compound	symmetry	method	remark	result
Rb5SiO4(OH)	C2/m, monoclinic	r2SCAN	-	net magnetic moment per formula unit 0.00 μB
chalcopyrite MgSnAs2	-	HSEsol	-	total magnetic moment 0.00 μB/formula unit
MgNiZn	Imma, orthorhombic	r2SCAN	-	net magnetic moment 0.00 μB per formula unit
Mg30CoFeO32	P4/mmm, tetragonal	r²SCAN+U	-	net moment per formula unit 1.00 μB
CaO2	I4/mmm, tetragonal	r²SCAN+rVV10	-	magnetic moment per formula unit 0.00 μB
CoNi5Cu10	Cmmm, orthorhombic	r2SCAN	another spin order may be lower	total spin moment 2.88 μB/formula unit
NbFeRu2	P4/mmm, tetragonal	r2SCAN	-	net magnetic moment per formula unit 0.00 μB
CdCoVO4	Pmmn, orthorhombic	r2SCAN	another spin order may be lower	net moment 4.00 μB per formula unit
Cu2SnGeO6	R3	RPBE	another spin order may be lower	net moment per formula unit 2.0 μB
Mg8Cd8OSe8S7	Cm, monoclinic	HSEsol	-	total spin moment per formula unit 0.00 μB
RhVO4	Cmcm, orthorhombic	r2SCAN	-	net magnetic moment 0.00 μB/formula unit
GeMoO4	I4_1md, tetragonal	TASK	-	net moment 2.00 μB/formula unit
Ta3Cr2Ga6	Pmmn, orthorhombic	PBE	another spin order may be lower	net moment per formula unit 0.72 μB
AsMn2SbO6	R3m, rhombohedral	PBE	another spin order may be lower	magnetic moment 8.0 μB/formula unit
AgNpO4	P2_1/c, monoclinic	r2SCAN	-	total spin moment 0.00 μB/formula unit
Fe3Al2Si4	Cmcm, orthorhombic	vdW-DF3-opt2	-	total magnetic moment per formula unit 0.00 μB
CuMnTe4	P2/m, monoclinic	r²SCAN+rVV10	the magnetic order is undecided	net magnetic moment 3.79 μB per formula unit
Cu2TcBr6	R-3, rhombohedral	r²SCAN+rVV10	-	net magnetic moment per formula unit 0.00 μB
Tl2HfO3	F-43m, cubic	r2SCAN	-	net moment per formula unit 0.00 μB
Ca3Ni5In	Imma, orthorhombic	r2SCAN	-	net magnetic moment 0.00 μB/formula unit
Fe6In7GaO21	P2_1/m, monoclinic	r²SCAN+U	-	magnetic moment 0.00 μB per formula unit
BaSr2Cu6Al3	P-3m1	PBEsol	-	total magnetic moment 0.00 μB/formula unit
beta-MgCl2	P-3m1, trigonal	vdW-DF3-opt2	-	magnetic moment 0.00 μB per formula unit
tetragonal BaTiO3	P4mm, tetragonal	r²SCAN+rVV10	-	magnetic moment per formula unit 0.00 μB